Computed values

rhombohedral Nb$_{2}$TiC$_{2}$ (R$\bar{3}$m), double counting: fixed, bands: r2scan, kelvin: 600 by r2SCAN+DMFT at 600 K with a fixed double counting, paramagnetic → paramagnet's gap by DMFT 0.0 eV, mass enhancement by DMFT 1.07, electronic heat capacity coefficient γ by DMFT, per formula unit 3.3 mJ/(mol K²), lasting local moment by DMFT 0.04 μB, instantaneous local moment by DMFT 1.658 μB
Zr3MnRuAlO (F-43m), double counting: fixed, bands: pbesol, kelvin: 600 by PBEsol+DMFT at 600 K with a fixed double counting, paramagnetic → paramagnet's gap by DMFT 0.0 eV, lasting local moment by DMFT 2.04 μB, instantaneous local moment by DMFT 2.8 μB
tetragonal Ga$_{6}$Co$_{7}$Cr$_{3}$ (P$\bar{4}$m2), double counting: fixed, kelvin: 600 by PBEsol+DMFT at 600 K with a fixed double counting, paramagnetic → paramagnet's gap by DMFT 0.0 eV, mass enhancement by DMFT 2.30, electronic heat capacity coefficient γ by DMFT, per formula unit 132.6 mJ/(mol K²), lasting local moment by DMFT 1.70 μB, instantaneous local moment by DMFT 2.57 μB
cubic AlFe$_{3}$ (Fm$\bar{3}$m), j: 1.0, double counting: fixed, bands: pbesol, kelvin: 600 by PBEsol+DMFT at 600 K with J = 1 eV and a fixed double counting, paramagnetic → paramagnet's gap by DMFT 0.0 eV, paramagnet's largest lasting local moment along one axis by DMFT 2.45 μB, largest instantaneous local moment along one axis by DMFT 2.71 μB [experiment: AlFe3 (Fm-3m): band gap = 0 eV (metallic, no gap)]
ThFe2Ge2 (I4/mmm), double counting: fixed, bands: pbesol, kelvin: 600 by PBEsol+DMFT at 600 K with a fixed double counting, paramagnetic → paramagnet's gap by DMFT 0.0 eV, mass enhancement by DMFT 1.94, electronic heat capacity coefficient γ by DMFT, per formula unit 28.8 mJ/(mol K²), paramagnet's largest lasting local moment along one axis by DMFT 0.94 μB, largest instantaneous local moment along one axis by DMFT 2.00 μB
cubic Ru$_{4}$Co$_{3}$Ta (Im$\bar{3}$m), double counting: fixed, bands: r2scan, kelvin: 300 by r2SCAN+DMFT at 300 K with a fixed double counting, paramagnetic → paramagnet's gap by DMFT 0.0 eV, paramagnet's largest lasting local moment along one axis by DMFT 0.60 μB, largest instantaneous local moment along one axis by DMFT 1.63 μB
cubic RuCoCrSi (F$\bar{4}$3m), double counting: fixed, bands: r2scan, kelvin: 600 by r2SCAN+DMFT at 600 K with a fixed double counting, paramagnetic → paramagnet's gap by DMFT 0.0 eV, lasting local moment by DMFT 2.38 μB, instantaneous local moment by DMFT 2.89 μB
Zr4Ru (I4/m) by PBEsol+DMFT at 600 K with a fixed double counting, paramagnetic → paramagnet's gap by DMFT 0.0 eV, mass enhancement by DMFT 1.02, electronic heat capacity coefficient γ by DMFT, per formula unit 15.1 mJ/(mol K²), largest instantaneous local moment along one axis by DMFT 1.48 μB, paramagnet's largest lasting local moment along one axis by DMFT 0.07 μB
skutterudite Ru$_{4}$LaP$_{12}$ by r2SCAN+DMFT at 600 K with a fixed double counting, paramagnetic → paramagnet's gap by DMFT 0.0 eV, mass enhancement by DMFT 1.02, instantaneous local moment by DMFT 1.35 μB [experiment: band gap = 0 eV (filled skutterudite, a metal, no gap)]
orthorhombic MnZrSi$_{2}$ (Immm), double counting: fixed, kelvin: 600 by PBEsol+DMFT at 600 K with a fixed double counting, paramagnetic → paramagnet's gap by DMFT 0.0 eV, mass enhancement by DMFT 2.30, electronic heat capacity coefficient γ by DMFT, per formula unit 23.1 mJ/(mol K²), paramagnet's largest lasting local moment along one axis by DMFT 1.30 μB, largest instantaneous local moment along one axis by DMFT 2.29 μB
inverse Heusler CoFe$_{2}$Si (F$\bar{4}$3m) by r2SCAN+DMFT at 600 K with a fixed double counting, paramagnetic → paramagnet's gap by DMFT 0.0 eV, largest instantaneous local moment along one axis by DMFT 2.61 μB, paramagnet's largest lasting local moment along one axis by DMFT 2.30 μB
Fe6SiB2 (Immm) by PBEsol+DMFT at 600 K with a fixed double counting, paramagnetic → paramagnet's gap by DMFT 0.0 eV, mass enhancement by DMFT 2.36, electronic heat capacity coefficient γ by DMFT, per formula unit 91.7 mJ/(mol K²), largest instantaneous local moment along one axis by DMFT 2.08 μB, paramagnet's largest lasting local moment along one axis by DMFT 1.23 μB
orthorhombic Zn$_{9}$Ni$_{2}$Y$_{3}$ (Immm) by r2SCAN+DMFT at 600 K with a fixed double counting, paramagnetic → paramagnet's gap by DMFT 0.0 eV, mass enhancement by DMFT 1.05, electronic heat capacity coefficient γ by DMFT, per formula unit 22.8 mJ/(mol K²), largest instantaneous local moment along one axis by DMFT 0.93 μB, paramagnet's largest lasting local moment along one axis by DMFT 0.05 μB
tetragonal Al$_{2}$CoMn (I4/mmm), double counting: fixed, bands: pbesol, kelvin: 600 by PBEsol+DMFT at 600 K with a fixed double counting, paramagnetic → paramagnet's gap by DMFT 0.0 eV, paramagnet's largest lasting local moment along one axis by DMFT 2.36 μB, largest instantaneous local moment along one axis by DMFT 2.77 μB
VFeAl (Imma), double counting: fixed, bands: r2scan, kelvin: 600 by r2SCAN+DMFT at 600 K with a fixed double counting, paramagnetic → paramagnet's gap by DMFT 0.0 eV, paramagnet's largest lasting local moment along one axis by DMFT 0.90 μB, largest instantaneous local moment along one axis by DMFT 1.98 μB
rhombohedral Fe$_{8}$TiZr$_{3}$ (R3m) by PBEsol+DMFT at 600 K with a fixed double counting, paramagnetic → paramagnet's gap by DMFT 0.0 eV, mass enhancement by DMFT 2.20, electronic heat capacity coefficient γ by DMFT, per formula unit 134.2 mJ/(mol K²), largest instantaneous local moment along one axis by DMFT 2.06 μB, paramagnet's largest lasting local moment along one axis by DMFT 1.00 μB
cubic CoPd$_{2}$Sb (Fm$\bar{3}$m), double counting: fixed, bands: r2scan, kelvin: 600 by r2SCAN+DMFT at 600 K with a fixed double counting, paramagnetic → paramagnet's gap by DMFT 0.0 eV, paramagnet's largest lasting local moment along one axis by DMFT 1.40 μB, largest instantaneous local moment along one axis by DMFT 1.76 μB
W7Mo8Co (Pm-3m) by PBEsol+DMFT at 600 K with a fixed double counting, paramagnetic → paramagnet's gap by DMFT 0.0 eV, mass enhancement by DMFT 1.54, electronic heat capacity coefficient γ by DMFT, per formula unit 57.3 mJ/(mol K²), largest instantaneous local moment along one axis by DMFT 1.73 μB, paramagnet's largest lasting local moment along one axis by DMFT 0.86 μB
monoclinic Ti$_{5}$O$_{2}$ (C2/c) by PBEsol+DMFT at 600 K with a fixed double counting, paramagnetic → paramagnet's gap by DMFT 0.0 eV, mass enhancement by DMFT 1.21, electronic heat capacity coefficient γ by DMFT, per formula unit 8.8 mJ/(mol K²), instantaneous local moment by DMFT 1.619 μB, lasting local moment by DMFT 0.11 μB
orthorhombic Fe$_{4}$CrLu$_{2}$Ca$_{3}$C$_{10}$ (Amm2), double counting: fixed, bands: r2scan, kelvin: 600 by r2SCAN+DMFT at 600 K with a fixed double counting, paramagnetic → paramagnet's gap by DMFT 0.0 eV, mass enhancement by DMFT 1.50, paramagnet's largest lasting local moment along one axis by DMFT 0.50 μB, largest instantaneous local moment along one axis by DMFT 1.96 μB
Cr3CAs (Cmcm), double counting: fixed, bands: r2scan, kelvin: 600 by r2SCAN+DMFT at 600 K with a fixed double counting, paramagnetic → paramagnet's gap by DMFT 0.0 eV, paramagnet's largest lasting local moment along one axis by DMFT 0.75 μB, largest instantaneous local moment along one axis by DMFT 2.06 μB
Ti3Ga2O (P4132) by PBEsol+DMFT at 600 K with a fixed double counting, paramagnetic → paramagnet's gap by DMFT 0.0 eV, mass enhancement by DMFT 1.20, electronic heat capacity coefficient γ by DMFT, per formula unit 5.1 mJ/(mol K²), instantaneous local moment by DMFT 1.587 μB, lasting local moment by DMFT 0.10 μB
hexagonal Mn$_{2}$SbAs (P$\bar{6}$m2), double counting: following, bands: r2scan, kelvin: 600 by r2SCAN+DMFT at 600 K, paramagnetic → paramagnet's gap by DMFT 0.0 eV, paramagnet's largest lasting local moment along one axis by DMFT 3.92 μB, largest instantaneous local moment along one axis by DMFT 4.06 μB
rhombohedral Al$_{7}$Co$_{2}$Fe$_{2}$ (R$\bar{3}$m), double counting: fixed, bands: pbesol, kelvin: 600 by PBEsol+DMFT at 600 K with a fixed double counting, paramagnetic → paramagnet's gap by DMFT 0.0 eV, mass enhancement by DMFT 2.35, electronic heat capacity coefficient γ by DMFT, per formula unit 45.8 mJ/(mol K²), paramagnet's largest lasting local moment along one axis by DMFT 1.11 μB, largest instantaneous local moment along one axis by DMFT 1.91 μB